hexagonal La3Pd2CuAl3 [P-62m]; DFT-r2SCAN; plasma frequency 3.23 eV; rms Fermi velocity 4.02 ×10⁵ m/s; resistivity times mean free path 19.9 ×10⁻¹⁶ Ω m²; lowest plasma frequency 2.70 eV; highest plasma frequency 4.09 eV; resistivity times mean free path along best axis 12.9 ×10⁻¹⁶ Ω m²
Tb3Mn2C6 [P63/m]; DFT-r2SCAN; plasma frequency 2.27 eV; rms Fermi velocity 3.66 ×10⁵ m/s; resistivity times mean free path 37.0 ×10⁻¹⁶ Ω m²; lowest plasma frequency 1.99 eV; highest plasma frequency 2.40 eV; resistivity times mean free path along best axis 34.5 ×10⁻¹⁶ Ω m²
orthorhombic La2RuIrGe4 [Amm2]; DFT-r2SCAN; plasma frequency 4.14 eV; rms Fermi velocity 4.94 ×10⁵ m/s; resistivity times mean free path 15.2 ×10⁻¹⁶ Ω m²; lowest plasma frequency 2.41 eV; highest plasma frequency 4.92 eV; resistivity times mean free path along best axis 10.8 ×10⁻¹⁶ Ω m²
cubic TaFeRu2 [Fm-3m]; DFT-r2SCAN; plasma frequency 3.94 eV; rms Fermi velocity 6.18 ×10⁵ m/s; resistivity times mean free path 20.2 ×10⁻¹⁶ Ω m²; spin polarisation of current -11 %
tetragonal Ta2MoSi2 [P4/mbm]; DFT-r2SCAN; plasma frequency 3.92 eV; rms Fermi velocity 4.22 ×10⁵ m/s; resistivity times mean free path 14.4 ×10⁻¹⁶ Ω m²; lowest plasma frequency 3.65 eV; highest plasma frequency 4.05 eV; resistivity times mean free path along best axis 13.8 ×10⁻¹⁶ Ω m²
monoclinic Pt2Ag2Au3 [C2/m]; DFT-r2SCAN; plasma frequency 5.42 eV; rms Fermi velocity 7.32 ×10⁵ m/s; resistivity times mean free path 13.1 ×10⁻¹⁶ Ω m²; lowest plasma frequency 5.12 eV; highest plasma frequency 5.65 eV; resistivity times mean free path along best axis 11.9 ×10⁻¹⁶ Ω m²
tetragonal Pd2Pt9Zn [P4/mmm]; DFT-r2SCAN; plasma frequency 5.30 eV; rms Fermi velocity 3.57 ×10⁵ m/s; resistivity times mean free path 7.38 ×10⁻¹⁶ Ω m²; lowest plasma frequency 4.32 eV; highest plasma frequency 5.72 eV; resistivity times mean free path along best axis 6.57 ×10⁻¹⁶ Ω m²
Ta2Pd8Al [Immm]; DFT-r2SCAN; plasma frequency 3.15 eV; rms Fermi velocity 4.09 ×10⁵ m/s; resistivity times mean free path 22.4 ×10⁻¹⁶ Ω m²; lowest plasma frequency 1.85 eV; highest plasma frequency 3.66 eV; resistivity times mean free path along best axis 16.6 ×10⁻¹⁶ Ω m²
monoclinic Ba2Pd3As2 [P21/c]; r²SCAN+rVV10; plasma frequency 1.16 eV; rms Fermi velocity 2.97 ×10⁵ m/s; resistivity times mean free path 117 ×10⁻¹⁶ Ω m²; lowest plasma frequency 0.76 eV; highest plasma frequency 1.50 eV; resistivity times mean free path along best axis 81.0 ×10⁻¹⁶ Ω m²
orthorhombic Sc2NiIrGa4 [Amm2]; DFT-r2SCAN; plasma frequency 4.14 eV; rms Fermi velocity 4.54 ×10⁵ m/s; resistivity times mean free path 13.9 ×10⁻¹⁶ Ω m²; lowest plasma frequency 3.43 eV; highest plasma frequency 4.99 eV; resistivity times mean free path along best axis 10.1 ×10⁻¹⁶ Ω m²
tetragonal CaCu5In [I-4m2]; DFT-r2SCAN; plasma frequency 4.82 eV; rms Fermi velocity 6.31 ×10⁵ m/s; resistivity times mean free path 14.9 ×10⁻¹⁶ Ω m²; lowest plasma frequency 4.37 eV; highest plasma frequency 5.03 eV; resistivity times mean free path along best axis 13.8 ×10⁻¹⁶ Ω m²
orthorhombic Mo2SiP [Imm2]; DFT-r2SCAN; plasma frequency 4.27 eV; rms Fermi velocity 4.49 ×10⁵ m/s; resistivity times mean free path 13.0 ×10⁻¹⁶ Ω m²; lowest plasma frequency 3.41 eV; highest plasma frequency 4.77 eV; resistivity times mean free path along best axis 10.5 ×10⁻¹⁶ Ω m²